crystal & symmetry & theory & result \\
\hline
tetragonal Sr$_{2}$NiO$_{3}$Cl & P4/nmm & DFT (r2SCAN) & cell volume V 214.0 Å³; number of formula units Z 2 \\
triclinic C$_{12}$H$_{10}$BiI$_{3}$N$_{2}$ & P$\bar{1}$ & r2SCAN+rVV10 & unit cell volume 832.2 Å³; number of atoms in the cell 56; volume per atom 14.86 Å³ \\
tetragonal TbPdAl$_{5}$ & P4/mmm & hybrid DFT (HSE06) & volume of the unit cell (Z = 1) 127.3 Å³ \\
orthorhombic TiGeO$_{4}$ & C222$_{1}$ & DFT (PBEsol) & unit-cell volume (Z = 4) 491.2 Å³; volume per atom 20.47 Å³ \\
triclinic TiNbPt$_{14}$ & P$\bar{1}$ & SevenNet-0 (machine-learned potential) & unit cell volume 251.7 Å³; number of atoms in the cell 16 \\
monoclinic YSbP$_{4}$ & P2$_{1}$/m & DFT (r2SCAN) & volume of the unit cell 271.1 Å³; number of formula units Z 2; volume per atom 22.59 Å³ \\
V3As2 & P4/m & BEEF-vdW & unit cell volume (20 atoms) 294.0 Å³ \\
tetragonal strontium nickel molybdate & I4/m & DFT (r2SCAN) & conventional cell volume 242.4 Å³; number of formula units Z 2; volume per atom 12.12 Å³ \\